Calculated properties

According to DFT-r2SCAN, AlCsK2O3 (C2/m) has an electron occupation of the 5p subshell per cesium atom of 5.9, a centre of gravity of the occupied Cs 5p states with respect to the top of the valence band of -7.80 eV, an electron occupation of the 3p subshell per potassium atom of 6.0, a centre of gravity of the occupied K 3p states with respect to the top of the valence band of -12.88 eV, an electron occupation of the 3p subshell per aluminum atom of 0.7 and a centre of gravity of the occupied Al 3p states with respect to the top of the valence band of -2.28 eV. At the DFT-r2SCAN level, Au9BiGa2 (P6/mmm) shows an electron occupation of the 5d subshell per gold atom of 9.7, a normalized first moment of the occupied Au 5d projected density of states about EF of -4.65 eV, an electron occupation of the 4s subshell per gallium atom of 1.4, a normalized first moment of the occupied Ga 4s projected density of states about EF of -6.90 eV, an electron occupation of the 4p subshell per gallium atom of 2.4 and a normalized first moment of the occupied Ga 4p projected density of states about EF of -4.69 eV. At the r²SCAN+rVV10 level, strontium monofluoride (P4/nmm) shows an electron occupation of the 2p subshell per fluorine atom of 5.8 and a normalized first moment of the occupied F 2p projected density of states about EF of -7.90 eV. At the DFT-r2SCAN level, Al3CoSi2Zr3 (P-62m) shows an electron occupation of the 3p subshell per silicon atom of 3.0 and a normalized first moment of the occupied Si 3p projected density of states about EF of -3.64 eV.